compound	space group	functional	remark	result
non-crystalline SiO2-Al2O3 (molar ratio 75:25)	-	r²SCAN+rVV10	a learned potential made the glass	phonon contribution to the entropy at 300 K 1.70 k_B per atom; ZPE 99.5 meV/atom
Sr3InO	Pm-3m	PET-OMAD-S (machine-learned potential)	-	frequency of the lowest Γ-point optical mode (negative values denote imaginary frequencies) 84.68 cm-1; average linear thermal expansion coefficient at 300 K 16.09 10⁻⁶/K; Grüneisen constant γ at 300 K 1.415; C_P(T = 300 K) 122.05 J/(mol K); third-law entropy at 298.15 K 203.80 J/(mol K)